Calculated properties

According to DFT (r2SCAN), Hf2TiAl [P4/mmm] has an imaginary part of the dielectric constant due to interband transitions at 0.5 eV of 75, an imaginary part of the dielectric constant due to interband transitions at 0.75 eV of 62, an imaginary part of the dielectric constant due to interband transitions at 1 eV of 52, an imaginary part of the dielectric constant due to interband transitions at 1.25 eV of 38, an imaginary part of the dielectric constant due to interband transitions at 1.5 eV of 30 and an imaginary part of the dielectric constant due to interband transitions at 2 eV of 26.